Computed values

Task: estimate the r2SCAN+rVV10 with HSE06 band edges result for a vacancy on the Al sublattice (VAl) in gallium aluminum antimonide Ga<sub>7</sub>AlSb<sub>8</sub> [F-43m, No. 216] (in the growth regime where the defect forms most readily) (remark: further charges may be stable).
Answer: ΔE<sub>f</sub>(q = 0) with the Fermi energy at the VBM 2.78 eV, ΔE<sub>f</sub>(q = -1) with the Fermi energy at the VBM 2.79 eV, ΔE<sub>f</sub>(q = -2) with the Fermi energy at the VBM 2.87 eV and ΔE<sub>f</sub>(q = -3) with the Fermi energy at the VBM 3.04 eV

Task: estimate the r2SCANh result for the strontium palladium tin oxide Sr<sub>12</sub>PdSn<sub>5</sub>O<sub>24</sub> [P-1, No. 2].
Answer: formation enthalpy -2.54 eV per atom

Q: What does r2SCAN + spin-orbit coupling give for hole carriers in WMoSeS<sub>3</sub> [P3m1, No. 156] (remark: The undoped crystal's own electrons and holes change the coefficient by 10 μV/K or more up to 10¹⁹ per cm³ at 900 K, and the second set's often at heavier doping and lower temperature too. Those values hang on the gap, and on giving electrons and holes the same relaxation time. r2SCAN usually makes a gap too narrow. HSE06 gives these bands a gap of 1.08 eV)?
A: The absolute Seebeck coefficient S(T = 600 K) at doping level N = 1e+18 cm⁻³ is 558 μV/K, the absolute Seebeck coefficient S(T = 600 K) at doping level N = 1e+19 cm⁻³ is 365 μV/K, the absolute Seebeck coefficient S(T = 600 K) at doping level N = 1e+20 cm⁻³ is 187 μV/K and the absolute Seebeck coefficient S(T = 600 K) at doping level N = 1e+21 cm⁻³ is 73 μV/K.

Task: estimate the r²SCAN result for the (001) surface of BaVO<sub>3</sub>Cl [Pnma, No. 62] (O termination above BaO<sub>2</sub>).
Answer: direction-averaged surface stress (tensile positive) 0.5 N/m

Q: What does r²SCAN give for the (11-21) surface of intermetallic LaMgAg [P-62m, No. 189] (Mg termination above Ag and, on the other side, 2 Ag termination above 2 La)?
A: The average surface energy is 0.86 J/m2 and the isotropic part of the mean tensile surface stress is 0.4 N/m.

Task: estimate the r²SCAN result for intermetallic RuRh<sub>6</sub>Pd [P4/mmm, No. 123].
Answer: bare Drude plasma energy 7.13 eV, smallest principal Drude plasma energy ħω_p 6.13 eV, lowest bulk plasmon energy 9.03 eV, −ε′/ε″ (633 nm) 1.1, α<sub>s</sub> (opaque sample) 17 % and daylight transmission at 10 nm thickness 10 %

Q: What does r2SCAN+rVV10 with HSE06 band edges give for ScVO<sub>4</sub>(101) [I4<sub>1</sub>/amd] covered by InGaAs<sub>2</sub>(112) [P-4m2] [zincblende (110)]?
A: The valence band offset of InGaAs<sub>2</sub> with respect to ScVO<sub>4</sub> is 3.48 eV and the conduction band offset of InGaAs<sub>2</sub> with respect to ScVO<sub>4</sub> is -0.10 eV.

Q: What does PBEsol give for intermetallic PtIr<sub>2</sub>Cu<sub>3</sub> [P-6m2, No. 187] (+1.5% biaxial strain parallel to (0001))?
A: The volume is 13.4 Å^3/atom.

Task: estimate the r²SCAN result for Ti2BC [Cmcm].
Answer: reflectivity at 450 nm 46 %, reflectivity at 550 nm 49 %, reflectivity at 633 nm 50 % and reflectivity at 650 nm 50 %

Task: estimate the r²SCAN result for the hafnium tungsten oxide HfWO<sub>4</sub> [I-4m2, No. 119].
Answer: crystal density 9.456 g/cc, average nearest-neighbor distance ⟨d<sub>NN</sub>⟩ 2.013 Å, lattice parameter along the a axis 4.006 Å, lattice parameter c 9.330 Å and ⟨d<sub>NN</sub>⟩ (W site, 6-fold coordination) 2.030 Å

Q: What does r2SCAN+rVV10 give for Ag<sub>2</sub>MnGeSe<sub>4</sub> [Pmn2<sub>1</sub>, No. 31]?
A: The stiffness matrix element C<sub>44</sub> is 11.8 GPa, the stiffness matrix element C<sub>55</sub> is 10.7 GPa and the stiffness matrix element C<sub>66</sub> is 8.9 GPa.

Q: What does r2SCAN+rVV10 give for BaYAuTeSe2 [Cmcm]?
A: The average electron effective mass is 0.81 m_0.

Q: What does r2SCAN+rVV10 give for C<sub>6</sub>H<sub>6</sub>Cl<sub>3</sub>N<sub>3</sub>O<sub>2</sub> [P2<sub>1</sub>/c, No. 14]?
A: The d<sub>NN</sub>(H–N) is 1.01 Å, the d<sub>NN</sub>(C–H) is 1.08 Å, the d<sub>NN</sub>(C–O) is 1.24 Å, the d<sub>NN</sub>(C–N) is 1.32 Å, the minimum C–C interatomic distance is 1.37 Å and the d<sub>NN</sub>(C–Cl) is 1.77 Å.

Task: estimate the r²SCAN result for intermetallic MgTaPd<sub>6</sub> [P4/mmm, No. 123].
Answer: volume 15.2 Å^3/atom

Q: What does HSE06 give for the magnesium gold scandium oxide MgAuScO<sub>3</sub> [R-3m, No. 166]?
A: The calculated E<sub>g</sub> (direct) is 3.10 eV and the calculated band-gap energy (incl. SOC) is 2.84 eV.

Task: estimate the r2SCAN+rVV10 result for Pr<sub>4</sub>SbTe<sub>3</sub> [I4/mmm, No. 139].
Answer: crystal density 6.78 g/cc, energy above the convex hull of competing phases 0 meV per atom and electronic DOS g(E<sub>F</sub>) 0.48 per eV per atom

Q: What does r²SCAN give for the platinum scandium oxide Pt<sub>2</sub>ScO<sub>6</sub> [P-31m, No. 162]?
A: The plasma frequency ω<sub>p</sub> is 1.51 eV, the Fermi-surface rms average of v<sub>F</sub> is 1.46 ×10⁵ m/s, the electrical resistivity times electron MFP is 32.6 ×10⁻¹⁶ Ω m², the lowest plasma frequency ω<sub>p</sub> is 1.30 eV, the largest principal plasma frequency is 1.85 eV and the ρ<sub>0λ</sub> along the best axis is 22.0 ×10⁻¹⁶ Ω m².

Q: What does r2SCAN+rVV10 give for the sodium lithium bromide Na<sub>4</sub>LiBr<sub>5</sub> [R-3m, No. 166]?
A: The d<sub>NN</sub>(Li–Br) is 2.80 Å and the d<sub>NN</sub>(Na–Br) is 2.93 Å.

Task: estimate the r²SCAN result for K<sub>2</sub>Y<sub>2</sub>Sb<sub>2</sub>S<sub>9</sub> [Pba2, No. 32].
Answer: energy above hull (E<sub>hull</sub>) 0.0 meV per atom, cohesive energy 4.05 eV per atom, crystal density 3.54 g/cc and ΔH<sub>f</sub> (incl. SOC) -1.274 eV per atom

Q: What does r2SCAN+rVV10 give for the magnesium platinum oxide Mg<sub>2</sub>PtO<sub>4</sub> [P4<sub>3</sub>22, No. 95]?
A: The volume is 10.9 Å^3/atom.

Task: estimate the r²SCAN result for the palladium gold boride Pd<sub>12</sub>AuB<sub>4</sub> [Im-3, No. 204].
Answer: bare Drude plasma energy 3.71 eV, −ε′/ε″ (633 nm) 0.14, α<sub>s</sub> (opaque sample) 42 %, daylight transmission at 10 nm thickness 25 % and average imaginary part of the interband relative permittivity (800–2500 nm) 29

Task: estimate the r²SCAN result for the strontium gallium osmium oxide SrGaOsO<sub>6</sub> [P312, No. 149].
Answer: mean net atomic charge of Sr from Bader analysis 1.72 e, mean net atomic charge of Ga from Bader analysis 2.01 e, mean net atomic charge of Os from Bader analysis 2.77 e and mean net atomic charge of O from Bader analysis -1.08 e

Q: What does r²SCAN give for the strontium aluminum molybdenum oxide Sr<sub>3</sub>Al<sub>2</sub>MoO<sub>9</sub> [P-3m1, No. 164] (at T = 300 K)?
A: The frequency ω at which the normalized cumulative κ<sub>L</sub> of 100 nm grains reaches 50% is 148 1/cm and the frequency ω at which the normalized cumulative κ<sub>L</sub> of 100 nm grains reaches 90% is 375 1/cm.

Task: estimate the r²SCAN result for the uranium osmium carbide U<sub>2</sub>OsC<sub>2</sub> [I4/mmm, No. 139].
Answer: magnetic moment 0.00 μ_B/atom

Q: What does r2SCAN+U give for the potassium plutonium vanadium oxide KPuVO<sub>5</sub> [C2/c, No. 15]?
A: The energy above hull (E<sub>hull</sub>) is 52 meV per atom and the crystal density is 5.21 g/cc.

Q: What does r2SCAN+rVV10 give for Be(0001)/LaOBr(001) (matlockite type) (remark: this method failed a lab check: a work of adhesion's change between two substrates)?
A: The work of separation W<sub>sep</sub> is 0.22 J/m2, the work of adhesion W<sub>ad</sub> (at most 2γ_metal) is 0.22 J/m2 and the Young contact angle θ<sub>Y</sub> is 153 deg.

Task: estimate the r2SCAN+rVV10 result for intermetallic SrPdZnGa [R3m, No. 160].
Answer: density of states within about 0.4 eV of the Fermi energy 0.421 states/eV per atom

Task: estimate the r²SCAN result for intermetallic ZrCuGa<sub>5</sub> [P4/mmm, No. 123].
Answer: real relative permittivity (n² − k²) at 633 nm -8.7 and imaginary permittivity ε″ at 633 nm 28

Q: What does G0W0@r2SCAN, before the exciton give for Ga<sub>2</sub>GeO<sub>5</sub> [P-1, No. 2]?
A: The calculated G0W0 band gap without excitonic effects is 5.38 eV.

Q: What does PBEsol give for Cr3Si-type V<sub>3</sub>Pt (+1.5% strain along [110], no Poisson relaxation)?
A: The lowest zone-centre optic mode frequency (negative when imaginary) is 87.23 1/cm.

Task: estimate the PET-OMAD-S+D3(BJ) (machine-learned potential) result for AlBAs<sub>2</sub> [P-4m2, No. 115] (+0.5% biaxial strain parallel to (001)).
Answer: volume 17.7 Å^3/atom

Task: estimate the r²SCAN result for intermetallic Au<sub>2</sub>ZnAl [Cm, No. 8].
Answer: magnitude of the Al quadrupole coupling constant 4.33 MHz and highest NQR transition frequency for Al 1.26 MHz